DFT results

compound & symmetry & system & theory & remark & result \\
\hline
MgTcRuB2 & Pmc21 & - & DFT (PBEsol) & - & net spin moment 0.00 μB/atom \\
triclinic Ca$_{8}$Mn$_{15}$CoP$_{16}$ (2-11) & No. 1 & - & r2SCAN meta-GGA & may be polar & surface energy per unit area 1.19 J/m² \\
MnFeCo6 & Amm2 & - & r2SCAN meta-GGA & - & spontaneous magnetization 2.27 T; spin polarization ratio at the Fermi level -59 % \\
hexagonal CsHf$_{5}$Ta$_{2}$N$_{8}$ & No. 187 & - & r2SCAN meta-GGA & - & ρ$_{calc}$ 12.39 g/cm3; energy relative to competing phases 131 meV atom⁻¹; cohesive energy (E$_{coh}$) 6.94 eV/atom; DOS at the Fermi level 0.24 per eV per atom \\
tetragonal TaCuZn$_{2}$ & No. 99 & - & DFT (PBEsol) & - & Debye temperature from elastic wave velocities 333.4 K \\
Sc3Sb2Te & P63/mmc & P substituting for Te, 1 in 6 & r2SCAN meta-GGA & - & DOS near E$_{F}$ (about ±0.4 eV) 0.394 states/eV per atom \\
barylite-1O (BaBe$_{2}$Si$_{2}$O$_{7}$) & - & point defect $\mathrm{Al_{Be}}$ & DD-RSH-CAM & - & (-/+) thermodynamic transition level above the valence band edge 7.96 eV; (-/+) thermodynamic transition level below the conduction band edge 1.91 eV; (3-/-) thermodynamic transition level above the valence band edge 9.16 eV; (3-/-) thermodynamic transition level below the conduction band edge 0.71 eV \\
rhombohedral La$_{8}$As$_{4}$Se$_{3}$S & No. 166 & - & r2SCAN+rVV10 & - & average interband contribution to Im(ε) in the 800–2500 nm range 0.48 \\
tetragonal YSc$_{5}$In$_{4}$ & No. 123 & - & r2SCAN meta-GGA & - & number of 5p electrons per indium atom in filled states 2.5; DOS-weighted average of E − E$_{F}$ over occupied In 5p states -2.53 eV \\
ScSe2 & C2/m & N on Se's site, site 4i at 0.19 0 0.72, in the growth that favours it most & r2SCAN with HSE06 band edges & further charges may be stable & defect formation energy at mid-gap 2.31 eV \\
orthorhombic MgRh$_{6}$Zn$_{5}$ & No. 71 & - & r2SCAN meta-GGA & - & resistivity–mean free path product along the worst axis 8.71 ×10⁻¹⁶ Ω m² \\
Ba2CuGa7 & P4mm & neutral Ba vacancy (next to 4 Cu and 12 Ga), 30-atom cell & r2SCAN meta-GGA & - & DOS near E$_{F}$ (about ±0.4 eV) 0.371 states/eV per atom \\
trigonal MgAcReO$_{6}$ & No. 149 & - & SevenNet-0 (machine-learned potential) & - & bulk modulus 99 GPa \\
GaAlBi & P21/m & - & r2SCAN meta-GGA & - & number of 4s electrons per gallium atom in filled states 1.1; DOS-weighted average of E − E$_{F}$ over occupied Ga 4s states -6.46 eV; number of 4p electrons per gallium atom in filled states 2.1; DOS-weighted average of E − E$_{F}$ over occupied Ga 4p states -4.00 eV; number of 3p electrons per aluminum atom in filled states 1.9; number of 6s electrons per bismuth atom in filled states 1.8 \\
trigonal NaLi$_{2}$IrH$_{6}$ & No. 164 & - & SevenNet-0 (machine-learned potential) & - & lowest zone-center optical phonon frequency (negative if imaginary) -230.6 cm⁻¹ \\
orthorhombic BaRh$_{2}$Se$_{4}$ & No. 59 & - & HSE06 hybrid DFT & - & calculated minimum direct energy gap 1.76 eV; calculated band gap including spin-orbit coupling 1.59 eV \\
rhombohedral ordered Cr$_{2}$Se$_{1.5}$S$_{1.5}$ & No. 146 & - & r2SCAN meta-GGA & - & elastic shear modulus 49.1 GPa; elastic modulus 118 GPa; Poisson's ratio 0.21; ρ$_{calc}$ 4.81 g/cm3; hydrostatic bulk modulus 66.6 GPa; universal anisotropy factor A$_{U}$ 0.15 \\
cubic LiBr(100)/monoclinic ZrMo$_{2}$O$_{8}$(001) & - & - & r2SCAN+rVV10 & - & interfacial work of separation 0.450 J/m²; shortest interfacial contact distance 1.95 Å; interface dipole barrier -0.307 eV \\
tetragonal Ti$_{8}$Ni$_{2}$AgPd & No. 139 & - & r2SCAN meta-GGA & - & ρ$_{calc}$ 6.380 g/cm3; nearest-neighbor distance averaged over all atoms 2.701 Å; lattice parameter a 4.206 Å; unit-cell parameter c 21.03 Å; mean bond length at the Pd site for 14-fold coordination 2.999 Å; mean bond length at the Ag site for 14-fold coordination 2.998 Å \\
Ba2SrGe12O27 & C2 & - & r2SCAN meta-GGA & - & electron DOS effective mass 0.39 m_e; effective conduction band density of states (300 K) 6e+18 per cm³; energy separation between the two lowest conduction bands 1.61 eV; effective hole mass 5.4 m_e; density of states effective mass of holes 15 m_e; 300 K effective density of valence-band states N$_{V}$ 1.4e+21 per cm³ \\
rhombohedral TaTe$_{2}$H & No. 160 & - & rVV10 & - & calculated smallest direct gap 1.603 eV \\
2H-CuScO$_{2}$ & - & temperature: 300 & r2SCAN meta-GGA & - & lattice contribution to the thermal conductivity at 300 K, maximized over direction (Boltzmann equation, r2SCAN functional) 31.72 W/(m K); average lattice thermal conductivity κ$_{L}$ at 300 K without isotope scattering (Boltzmann transport equation, r2SCAN) 24.77 W/(m K); Γ$_{4ph}$/Γ$_{total}$ of heat-carrying phonons at 300 K (r2SCAN, BTE) 13.3 %; r2SCAN BTE mean free path Λ$_{50}$ at 50% thermal conductivity accumulation at 300 K 106.5 nm; a-axis lattice thermal conductivity at 300 K (r2SCAN, phonon BTE) 20.40 W/(m K); lattice thermal conductivity along the b axis at 300 K (BTE, r2SCAN) 20.40 W/(m K) \\
orthorhombic BaCu$_{2}$AlSe$_{4}$ & No. 23 & - & r2SCAN+rVV10 & - & E$_{f}$ -0.96 eV/atom \\
tetragonal Ta$_{2}$Ir$_{2}$AlSb (110) & No. 122 & 8.6 Å film & r2SCAN meta-GGA & - & work function φ 4.38 eV \\